Simulation summary

When Cu12Zn3Sn (P4/mmm) (same cell size and shape as Ag12Zn3Sn) is calculated with DFT-PBEsol, the density of states within about 0.4 eV of the Fermi level is 0.365 states/eV per atom.

When silver indium selenide (R3m) is calculated with DFT-PBEsol, the density of states within about 0.4 eV of the Fermi level is 0.175 states/eV per atom.

We ran GAM on a neutral Co-on-Pu antisite in PuCo2Si2 (Fmmm) (30-atom cell) and found that its density of states within about 0.4 eV of the Fermi level is 1.479 states/eV per atom, its spin polarisation near the Fermi level is 16.09 %, its net spin moment of the cell is 4.522 μB and its largest spin moment on one atom is 5.058 μB.

When HfPd2Al (P4/mmm) is calculated with LAK, the density of states within about 0.4 eV of the Fermi level is 0.659 states/eV per atom and the energy relative to the Fm-3m structure is 97.27 meV/atom.

We ran DFT-HSE06 on the neutral O vacancy (VO) (next to 1 Hf, 1 Ti and 1 W) in Hf2WTiO8 (C2) (36 atoms per supercell) and found that its density of states within about 0.4 eV of the Fermi level is 0.062 states/eV per atom, its spin polarisation near the Fermi level is 96.21 %, its net spin moment of the cell is 6 μB and its largest spin moment on one atom is 1.010 μB.

We ran AM05 on a Nb-for-Zr substitution (NbZr) in Zr3O (P6_322) (on 1 of 18 sublattice sites) and found that its density of states within about 0.4 eV of the Fermi level is 0.699 states/eV per atom.

When Nb2Co8NiTa (P3m1) is calculated with DFT-r2SCAN, the density of states within about 0.4 eV of the Fermi level is 1.114 states/eV per atom, the spin polarisation near the Fermi level is -30.56 % and the largest spin moment on one atom is 1.565 μB.

We ran WC on covellite copper(II) sulfide (P6_3/mmc) and found that its density of states within about 0.4 eV of the Fermi level is 0.332 states/eV per atom.

We ran BEEF-vdW on Cr3Se4 (R-3) (remark: doubtful: the average over energy may be far from the value at the Fermi level itself, and can even change the other way) and found that its density of states within about 0.4 eV of the Fermi level is 0.762 states/eV per atom.

We ran DFT-PBEsol on an Ag-for-In substitution (AgIn) (site 1 of 2) in Pd3InAs (P1) (on 1 of 6 sublattice sites) and found that its density of states within about 0.4 eV of the Fermi level is 0.409 states/eV per atom.

When Ni6In5Sn (R32) (+1.5% shear, axes [0001] and [1-100]) is calculated with HSE03, the density of states within about 0.4 eV of the Fermi level is 0.375 states/eV per atom, the energy relative to the unstrained cell is 0.559 meV/atom and the shear stress is 0.722 GPa.

We ran DFT-r2SCAN on a N-for-O substitution (NO) (4-fold site) in Ca2ScMoO6 (C2/m) (8.33% N substitution) and found that its density of states within about 0.4 eV of the Fermi level is 0.146 states/eV per atom, its spin polarisation near the Fermi level is 68.19 %, its net spin moment of the cell is 0.999 μB and its largest spin moment on one atom is 0.549 μB.

When a neutral V-on-Se antisite in V5Se2S2 (C2/m) (27-atom cell) is calculated with HISS, the density of states within about 0.4 eV of the Fermi level is 0.396 states/eV per atom.

When ordered TiS0.4Se1.2Te0.4 (P3m1) (+2% biaxial (0001) strain at constant perpendicular cell length) is calculated with vdW-DF3-opt2, the density of states within about 0.4 eV of the Fermi level is 0.473 states/eV per atom, the energy relative to the unstrained cell is 7.049 meV/atom and the mean in-plane stress, positive in tension is 2.518 GPa.

We ran DFT-HSE06 on NiAs-type PtSn (P6_3/mmc) and found that its density of states within about 0.4 eV of the Fermi level is 0.306 states/eV per atom.

When Zn2SbMn3O8 (R-3m) is calculated with optPBE-vdW (remark: not the ground state), the density of states within about 0.4 eV of the Fermi level is 0.268 states/eV per atom, the spin polarisation near the Fermi level is 79.60 % and the largest spin moment on one atom is 4.154 μB.

When Fe3CoAl4 (P4/mmm) is calculated with DFT-PBEsol, the density of states within about 0.4 eV of the Fermi level is 0.947 states/eV per atom and the largest spin moment on one atom is 0.740 μB.

We ran DFT-HSE06 on Co6NiTi2Si2 (P3m1) and found that its density of states within about 0.4 eV of the Fermi level is 0.493 states/eV per atom.

We ran optB88-vdW on Ti substituting for Nb (11-fold site) in Nb5Si3 (Fmmm) (1 in 20) and found that its density of states within about 0.4 eV of the Fermi level is 0.411 states/eV per atom.

When FeNiB (Pnma) is calculated with rev-vdW-DF2, the density of states within about 0.4 eV of the Fermi level is 0.666 states/eV per atom, the spin polarisation near the Fermi level is -41.47 % and the largest spin moment on one atom is 2.139 μB.

We ran DFT-r2SCAN on Sr2Ir2InSi (P4mm) and found that its density of states within about 0.4 eV of the Fermi level is 0.440 states/eV per atom.

We ran r2SCAN+rVV10 on Fe substituting for Al (site 2 of 5) in RuPtNi3Al5 (P4mm) (1 in 20) and found that its density of states within about 0.4 eV of the Fermi level is 0.408 states/eV per atom, its spin polarisation near the Fermi level is -14.98 %, its net spin moment of the cell is 5.507 μB and its largest spin moment on one atom is 3.154 μB.

We ran vdW-DF-C09 on MgPt2Si2 (Cmcm) and found that its density of states within about 0.4 eV of the Fermi level is 0.262 states/eV per atom.

We ran DFT-r2SCAN on Sc4BBrCl4 (C2/m) and found that its density of states within about 0.4 eV of the Fermi level is 0.374 states/eV per atom.